First-principles data

formula; theory; non-polar reference's energy above the crystal [meV/atom]
seligmannite PbCuAsS3; r2SCAN; 192